Simulation summary

With DFT-r2SCAN, we obtain for Ca2ZrSnO6 (space group No. 146) a largest shear thickness coupling k2 of 6.2 %, a largest clamped film e31f of 1.13 C/m² and a largest harvesting figure of 6.2 GPa. Calculations on Sr2YAlS5 (space group No. 36) with DFT-r2SCAN yield a largest shear thickness coupling k2 of 0.4 %, a largest clamped film e31f of 0.20 C/m² and a largest harvesting figure of 0.39 GPa. Calculations on Al2O3 (space group Pna21) with DFT-r2SCAN yield a largest shear thickness coupling k2 of 1.9 %, a largest clamped film e31f of 0.68 C/m² and a largest harvesting figure of 4.5 GPa. Calculations on SrCaZnAsP (space group No. 36) with DFT-r2SCAN yield a largest shear thickness coupling k2 of 15.8 %, a largest clamped film e31f of 1.28 C/m² and a largest harvesting figure of 9.6 GPa. Calculations on Zn3GaRhO6 (space group No. 160) with DFT-r2SCAN yield a largest shear thickness coupling k2 of 0.6 %, a largest clamped film e31f of 0.25 C/m² and a largest harvesting figure of 0.71 GPa.